First-principles data

When tetragonal YRh2Ga2 (space group P4/nmm, #129) is calculated with r2SCAN, the modulus of elasticity in shear is 29.8 GPa, the Young's modulus is 83.4 GPa, the Poisson's ratio σ is 0.40, the calculated density is 8.13 g/cc, the bulk modulus (K) is 137 GPa and the universal elastic anisotropy index is 0.19.

We ran r2SCAN+rVV10 with HSE06 band edges on CsCl-type YAg(100) on a monoclinic V2O5(001) substrate (remark: this method failed a lab check: a barrier's change between two metals on one substrate) and found that its φBn is 0.21 eV and its φBp is 2.62 eV.

We ran r2SCAN on monoclinic AgAu3ZnGa (space group P21/m, #11) and found that its imaginary part of the interband dielectric function at 0.5 eV is 123, its imaginary part of the interband dielectric function at 0.75 eV is 77, its imaginary part of the interband dielectric function at 1 eV is 48, its imaginary part of the interband dielectric function at 1.25 eV is 35, its imaginary part of the interband dielectric function at 1.5 eV is 24 and its imaginary part of the interband dielectric function at 2 eV is 15.

When MgNi4Al3 (space group P4/mmm) is calculated with r2SCAN, the Vzz(Mg) is -0.42 ×10²¹ V/m², the magnesium electric field gradient (EFG) asymmetry parameter is 0.00, the Mg quadrupolar coupling magnitude is 2.01 MHz and the highest nuclear quadrupole resonance frequency of magnesium is 0.603 MHz.